Calculated properties

compound & symmetry & system & method & remark & result \\
\hline
Mg2OS5ScW & No. 1 & - & PBEsol & - & DOS near EF (about ±0.4 eV) 0.364 states/eV per atom; Voigt–Reuss–Hill shear modulus 39.30 GPa; Young's modulus (Voigt–Reuss–Hill average) 101.4 GPa; largest normal-mode wavenumber at the simulation cell's Brillouin-zone center 566.3 1/cm; excess enthalpy over a mechanical mixture of R3 Mg2ScWO6 and R3 Mg2ScWS6 52.35 meV/atom; Poisson's ratio νH in the Hill approximation 0.291 \\
CoPt2W & No. 63 & - & r²SCAN & - & DOS near EF (about ±0.4 eV) 0.841 states/eV per atom; spin polarization near the Fermi level -17.00 %; maximum atom-resolved spin moment 1.573 μB \\
Mo3PdSe8 & R-3 & - & PBEsol & - & DOS near EF (about ±0.4 eV) 0.601 states/eV per atom; spin polarization near the Fermi level -13.05 %; Voigt–Reuss–Hill shear modulus 55.81 GPa; Young's modulus (Voigt–Reuss–Hill average) 144.7 GPa; largest normal-mode wavenumber at the simulation cell's Brillouin-zone center 228.0 1/cm; maximum atom-resolved spin moment 1.012 μB \\
Al2Nb & No. 191 & - & HSE06 & - & DOS near EF (about ±0.4 eV) 0.538 states/eV per atom \\
Hf3S3Se7Ta2 & No. 156 & I_Se (site 4 of 7), 1 of 21 replaced & r²SCAN+SOC & - & DOS near EF (about ±0.4 eV) 0.355 states/eV per atom \\
pyrite iridium oxide & - & Br_O, Br doping level: 12.5% & PBEsol & - & DOS near EF (about ±0.4 eV) 0.626 states/eV per atom \\
Cr3MnSe8 & No. 166 & -4.5% equibiaxial strain in (0001), other strain components zero & vdW-DF2 & - & DOS near EF (about ±0.4 eV) 0.516 states/eV per atom; spin polarization near the Fermi level 60.74 %; maximum atom-resolved spin moment 2.830 μB \\
NbRh4Sn2V & No. 65 & - & AM05 & not the ground state & DOS near EF (about ±0.4 eV) 0.786 states/eV per atom; spin polarization near the Fermi level 35.72 %; maximum atom-resolved spin moment 1.454 μB \\
Ge3Si2C & P3m1 & +3% uniaxial strain along [0001] & r²SCAN-L & - & DOS near EF (about ±0.4 eV) 0.139 states/eV per atom \\
CaCoCuGe2 & I-4m2 & neutral Ge-on-Co antisite, 25-atom cell & BEEF-vdW & - & DOS near EF (about ±0.4 eV) 0.544 states/eV per atom; spin polarization near the Fermi level -12.89 %; maximum atom-resolved spin moment 0.507 μB \\
Ru35Zr & No. 187 & - & PBEsol & - & DOS near EF (about ±0.4 eV) 0.825 states/eV per atom \\
Ca5P2Sb & No. 140 & - & PBEsol & - & DOS near EF (about ±0.4 eV) 0.290 states/eV per atom \\
Pt4S4Se3Te & No. 156 & - & optB88-vdW & - & DOS near EF (about ±0.4 eV) 0.190 states/eV per atom \\
NPtTi2V & No. 65 & - & PBEsol & doubtful: it relaxed to a cell whose proportions differ from the given one's by over 8% & DOS near EF (about ±0.4 eV) 0.816 states/eV per atom \\
AlCu2Sc4Zn & No. 166 & - & r²SCAN & - & DOS near EF (about ±0.4 eV) 0.740 states/eV per atom \\
C5Hf2Nb2Ti & No. 160 & W_Ti, 1 of 4 replaced & optB88-vdW & - & DOS near EF (about ±0.4 eV) 0.295 states/eV per atom \\